compound; space group; case; method; density of states within about 0.2 eV of the Fermi level [states/eV per atom]; mean Fermi velocity [10⁵ m/s]; energy relative to the unstrained cell [meV/atom]; uniaxial stress, positive in tension [GPa]
PdAu₂In intermetallic; P3m1; uniaxially strained by -1.5% along [11-20]; GGA-PBEsol; 0.352; 7.553; -0.072; -0.033